When TiGeO4 (space group P21212, #18) is calculated with HSE06, the theoretical min. direct gap is 3.96 eV and the theoretical band gap with SOC is 3.81 eV.

When C23H16S (space group P-1, #2) is calculated with HSE06, the theoretical min. direct gap is 3.04 eV and the theoretical band gap with SOC is 3.04 eV.

When Rb2V3Cl8 (space group C2/m, #12) is calculated with HSE06, the theoretical min. direct gap is 4.18 eV.

When BiCuS3 (space group Pnma) is calculated with HSE06, the theoretical min. direct gap is 1.09 eV, the theoretical band gap with SOC is 0.26 eV and the theoretical SOC-corrected minimum direct gap is 0.26 eV.

When Sr2Ca2Cu(PO4)3 (space group I-4, #82) is calculated with HSE06, the theoretical min. direct gap is 4.36 eV and the theoretical band gap with SOC is 4.30 eV.

We ran HSE06 on CsNi2Se3 (space group P-3m1, #164) and found that its theoretical min. direct gap is 1.23 eV and its theoretical band gap with SOC is 0.96 eV.

When Ba2SrAs4 (space group Fdd2, #43) is calculated with HSE06, the theoretical min. direct gap is 1.21 eV and the theoretical band gap with SOC is 1.15 eV.

We ran r²SCAN+rVV10 on K2VSbSe2S3 (space group Pnma) and found that its theoretical min. direct gap is 1.69 eV.

We ran HSE06 on a configurationally random alloy of Pb0.371Ge0.629Te (space group R3m, #160) and found that its theoretical min. direct gap is 1.21 eV and its theoretical Eg bowing factor is -0.33 eV.

We ran HSE06 on LiMg7Sn3VO16 (space group P2, #3) and found that its theoretical min. direct gap is 3.52 eV.

We ran HSE06 on AgVF6 (space group C2/m, #12) and found that its theoretical min. direct gap is 2.17 eV and its theoretical band gap with SOC is 2.11 eV.

When SrB2O4 (space group Pbcn) is calculated with HSE06, the theoretical min. direct gap is 7.04 eV and the theoretical band gap with SOC is 6.94 eV.

We ran HSE06 on K4MgF6 (space group R-3c, #167) and found that its theoretical min. direct gap is 8.34 eV and its theoretical band gap with SOC is 8.33 eV.

We ran HSE06 on CaMgAmNbO6 (space group Pc, #7) and found that its theoretical min. direct gap is 3.23 eV.

When TiGeRuO6 (space group P21/c) is calculated with r2SCAN, the theoretical min. direct gap is 0.30 eV.

We ran HSE06 on Y3CmS6 (space group P21/m, #11) and found that its theoretical min. direct gap is 1.96 eV and its theoretical band gap with SOC is 1.94 eV.

We ran HSE06 on TlCdCl3 (space group Pnma, #62) and found that its theoretical min. direct gap is 4.29 eV, its theoretical band gap with SOC is 3.75 eV and its theoretical SOC-corrected minimum direct gap is 4.14 eV.

When AcAlIO6 (space group P312) is calculated with HSE06, the theoretical min. direct gap is 3.57 eV.

We ran HSE06 on AgCuAl2S4 (space group I-42m, #121) and found that its theoretical min. direct gap is 2.62 eV and its theoretical band gap with SOC is 2.60 eV.

When YPuO4 (space group P4/mmm, #123) is calculated with HSE06, the theoretical min. direct gap is 1.78 eV.

We ran HSE06 on rankinite (Ca3Si2O7) and found that its theoretical min. direct gap is 6.17 eV and its theoretical band gap with SOC is 6.17 eV.

We ran r²SCAN+rVV10 on C38H34Br2P2Pd (space group P-1) and found that its theoretical min. direct gap is 2.46 eV.

When Li2CuAs (space group F-43m, #216) is calculated with HSE06, the theoretical min. direct gap is 1.45 eV.

When La2SnO5 (space group Pbam, #55) is calculated with HSE06, the theoretical min. direct gap is 3.81 eV, the theoretical band gap with SOC is 3.77 eV and the theoretical SOC-corrected minimum direct gap is 3.81 eV.